First-principles data

Formula, Symmetry, Method, Result
SrCuAl3, I4mm, r2SCAN meta-GGA, cell volume 202.3 Å³; number of atoms in the cell 10
CdHg4Se5, "I-4m2, tetragonal", SevenNet-0+D3(BJ) (machine-learned potential), cell volume 588.8 Å³; number of formula units Z 2
BaCa2ZnO4, Cmmm, MACE-MPA-0 (machine-learned potential), cell volume 242.1 Å³; number of atoms in the cell 16
LaFeTeO6, "P312, trigonal", HSE06 hybrid DFT, cell volume (Z = 1) 121.7 Å³
CsRbLiSb, "P2_1/m, monoclinic", r2SCAN meta-GGA, cell volume (8 atoms) 331.2 Å³
Li3Mo4O5N3, Cmc21, r²SCANh, cell volume (60 atoms) 584.4 Å³
SrLaAg2Sb2, "P-3m1, trigonal", HSE06 hybrid DFT, cell volume 167.4 Å³; number of formula units Z 1
Ag6Cu2Zn, "Fmmm, orthorhombic", r2SCAN meta-GGA, cell volume 561.6 Å³; number of atoms in the cell 36
Hf2ZrS4Se2, C2, HSE06+D3, cell volume 431.7 Å³; number of atoms in the cell 18; volume per atom 23.98 Å³
C10H10F2CdN6O2, P-1, rVV10, cell volume (31 atoms) 297.7 Å³; volume per atom 9.602 Å³
Ag2SnCl6, "P4/mnc, tetragonal", DFT (PBE), cell volume 536.9 Å³; number of atoms in the cell 18
NbMo2ReS8, "P3m1, trigonal", PBE+D3(BJ), cell volume 209.4 Å³; number of atoms in the cell 12
Ba2SrSn3O9, "P4/mmm, tetragonal", PW91, cell volume (Z = 1) 219.6 Å³
Eu2Mg(BO3)2, "C2/m, monoclinic", r2SCAN meta-GGA, cell volume 247.5 Å³; number of formula units Z 2
TiIrCoGe, "I-4m2, tetragonal", DFT-LDA, cell volume (Z = 2) 103.0 Å³
Sc2Tc3Ru, R-3m, r2SCAN meta-GGA, "cell volume (hexagonal axes, 18 atoms) 299.7 Å³"
InGa2P2Sb, "Imm2, orthorhombic", PET-OMat-S (machine-learned potential), cell volume 306.6 Å³; number of formula units Z 2
Ba4Au2SbP, P2/m, PET-OMat-S+D3(BJ) (machine-learned potential), cell volume 304.2 Å³; number of atoms in the cell 8; volume per atom 38.02 Å³
Cd3STe2, "Cm, monoclinic", r2SCAN meta-GGA, cell volume (24 atoms) 761.4 Å³
Cu2HgIn2S5, "C2, monoclinic", r2SCAN meta-GGA, cell volume (20 atoms) 442.2 Å³
Y9V8Fe2Ge10, "Immm, orthorhombic", DFT (PBE), cell volume (58 atoms) 1088 Å³; volume per atom 18.76 Å³
Al2PAs, "R3m, rhombohedral", SevenNet-l3i5 (machine-learned potential), "cell volume (hexagonal axes, 12 atoms) 264.1 Å³"
InB7N8, "Imm2, orthorhombic", rev-vdW-DF2, cell volume (32 atoms) 327.1 Å³; volume per atom 10.22 Å³
MgPbSe2, "P4/mmm, tetragonal", DFT (PBEsol), cell volume 99.99 Å³; number of formula units Z 1
Ir3CuN, "Pm-3m, cubic", PET-OMat-S (machine-learned potential), cell volume 66.35 Å³; number of atoms in the cell 5
LaCuGaGe2, "I4mm, tetragonal", r2SCAN meta-GGA, cell volume 194.6 Å³; number of atoms in the cell 10
rhombohedral S, R-3, r²SCAN+D3(BJ), "cell volume (hexagonal axes, 18 atoms) 416.0 Å³"
LuAsSb, "P4/nmm, tetragonal", SevenNet-0 (machine-learned potential), cell volume 142.1 Å³; number of atoms in the cell 6
Ni2Be, I4/mmm, DFT (PBEsol), cell volume (6 atoms) 55.08 Å³; volume per atom 9.180 Å³
SnNi2AuIn2, "Cmmm, orthorhombic", DFT (PBEsol), cell volume (12 atoms) 221.1 Å³
vacancy-ordered double perovskite cesium hexachlorostannate(IV), "Fm-3m, cubic", PET-OMAD-S (machine-learned potential), cell volume 1108 Å³; number of atoms in the cell 36
LiZn2GaMg, "I-4m2, tetragonal", r2SCAN meta-GGA, cell volume 188.5 Å³; number of atoms in the cell 10